| formula | symmetry | case | functional | result |
|---|---|---|---|---|
| Cu2Ga2STe3 | #5 | T = 600 K | r²SCAN+rVV10 | lattice thermal conductivity (a) 3.6 W/(m K); lattice thermal conductivity (b) 3.6 W/(m K); lattice thermal conductivity (c) 3.5 W/(m K) |
| CuLuO3 | #62 | T = 600 K | r2SCAN | lattice thermal conductivity 3.7 W/(m K); isotopically pure lattice thermal conductivity 3.7 W/(m K); lattice thermal conductivity in 100 nm grains 3.0 W/(m K); lattice thermal diffusivity 1.0 mm²/s; isochoric heat capacity 3.57 MJ/(m³ K); heat capacity weighted anharmonic linewidth percent of frequency 3.4 |
| BiO6ScTe | #163 | T = 600 K | r2SCAN | lattice thermal conductivity 2.0 W/(m K); isotopically pure lattice thermal conductivity 2.0 W/(m K); lattice thermal conductivity in 100 nm grains 1.8 W/(m K); lattice thermal diffusivity 0.72 mm²/s; isochoric heat capacity 2.84 MJ/(m³ K); heat capacity weighted anharmonic linewidth percent of frequency 4.1 |
| 6H-CdI2 | #156 | T = 300 K | r²SCAN+rVV10 | lattice thermal conductivity 1.0 W/(m K); isotopically pure lattice thermal conductivity 1.0 W/(m K); lattice thermal conductivity in 100 nm grains 0.83 W/(m K); lattice thermal diffusivity 0.87 mm²/s; isochoric heat capacity 1.14 MJ/(m³ K); heat capacity weighted anharmonic linewidth percent of frequency 6.3 |
| Ba3Se2S | C2/c | at 300 K | r²SCAN+rVV10 | lattice thermal conductivity 4.8 W/(m K); isotopically pure lattice thermal conductivity 4.9 W/(m K); lattice thermal conductivity in 100 nm grains 3.0 W/(m K); lattice thermal diffusivity 4.2 mm²/s; isochoric heat capacity 1.16 MJ/(m³ K); heat capacity weighted anharmonic linewidth percent of frequency 1.6 |
| 2H-GaSb | - | T = 600 K | r²SCAN+rVV10 | lattice thermal conductivity (a) 13 W/(m K); lattice thermal conductivity (b) 13 W/(m K); lattice thermal conductivity (c) 11 W/(m K) |
| F3SSr3 | #148 | T = 300 K | r2SCAN | lattice thermal conductivity 3.8 W/(m K); isotopically pure lattice thermal conductivity 3.8 W/(m K); lattice thermal conductivity in 100 nm grains 2.5 W/(m K); lattice thermal diffusivity 2.2 mm²/s; isochoric heat capacity 1.75 MJ/(m³ K); heat capacity weighted anharmonic linewidth percent of frequency 2.5 |
| CuGaGeTe4 | #82 | T = 300 K | r²SCAN+rVV10 | lattice thermal conductivity (a) 5.1 W/(m K); lattice thermal conductivity (b) 5.1 W/(m K); lattice thermal conductivity (c) 4.6 W/(m K) |
| ottemannite S3Sn2 | - | T = 600 K | r²SCAN+rVV10 | lattice thermal conductivity 1.1 W/(m K); isotopically pure lattice thermal conductivity 1.1 W/(m K); lattice thermal conductivity in 100 nm grains 0.96 W/(m K); lattice thermal diffusivity 0.63 mm²/s; isochoric heat capacity 1.71 MJ/(m³ K); heat capacity weighted anharmonic linewidth percent of frequency 5.3 |
| SrPb2O2Se | P21/m | at 300 K | r2SCAN | lattice thermal conductivity (a) 0.81 W/(m K); lattice thermal conductivity (b) 2.1 W/(m K); lattice thermal conductivity (c) 0.90 W/(m K) |
| K2SmP2S7 | C2 | at 300 K | r²SCAN+rVV10 | lattice thermal conductivity (a) 0.72 W/(m K); lattice thermal conductivity (b) 0.64 W/(m K); lattice thermal conductivity (c) 0.41 W/(m K) |
| CsSe4Y | #125 | T = 300 K | r²SCAN+rVV10 | lattice thermal conductivity (a) 2.0 W/(m K); lattice thermal conductivity (b) 2.0 W/(m K); lattice thermal conductivity (c) 0.97 W/(m K) |